Computed values

crystal  space group  theory  remark  result
Cd₂SiTe₄  I-42m, no. 121  r²SCAN+D3(BJ)-ATM  -  direction-averaged hole mass mh (harmonic mean) 0.517 m_0
Gd₂W₂O₉  P2₁/c, no. 14  DFT-r2SCAN  -  density 8.51 g/cm^3; decomposition energy (negative if stable) 0 meV atom⁻¹; cohesive energy 6.79 eV atom⁻¹
C₁₃H₁₅NO₄Zn  P-1, no. 2  r²SCAN+rVV10  -  heat of formation -0.35 eV atom⁻¹
CrSi₂ (chromium disilicide)  I4/mmm, no. 139  DFT-r2SCAN  -  Fermi-level DOS projected onto Cr 3d orbitals (per eV per Cr atom) 0.13; Fermi-level DOS projected onto Si 3p orbitals (per eV per Si atom) 0.016
trigonal Sb₂Te(0001)/trigonal Ge₂Sb₂Te₅(0001)  -  r²SCAN+rVV10 with HSE06 band edges  this method failed a lab check: a barrier's change between two metals on one substrate  ΦBn -0.09 eV; ΦBp 0.42 eV
U3Fe2Ge7  Cmmm  DFT-r2SCAN  -  reflectivity at 450 nm 47 %; reflectivity at 550 nm 48 %; reflectivity at 633 nm 53 %; reflectivity at 650 nm 54 %
Ba₃Pt₂Zn₂As₄  P-3m1, no. 164  r²SCAN+rVV10  -  unscreened free-electron (Drude) plasma energy 3.27 eV; smallest eigenvalue of the unscreened plasma frequency tensor 0.26 eV; lowest plasmon frequency 11.91 eV; absorptance averaged over the solar spectrum in the opaque limit 60 %; T_vis of a 10 nm film 47 %; hyperbolic window width 0.41 eV
V₂Pd₅Pt  Pbam, no. 55  DFT-r2SCAN  -  magnitude of the spin contribution to the vanadium magnetic moment in the presence of SOC 1.79 Bohr magnetons